First-principles data

SrMg2Zn2O5 (C2/m, no. 12)
functional: HSE06 hybrid DFT
remark: doubtful: it includes the strain energy of another functional's geometry
mixing energy relative to SrMg4O5 and SrZn4O5 in the C2/m structure: -21.35 meV per atom